Calculated properties

Task: estimate the AM05 result for Hf₂TiO₆ (P3̄m1).
Answer: unit cell volume (9 atoms) 90.71 Å³ and volume per atom 10.08 Å³

Q: What does PBEsol give for In₅AlP₄As₂ (P3m1)?
A: The unit cell volume is 308.2 Å³, the number of formula units Z is 1 and the volume per atom is 25.68 Å³.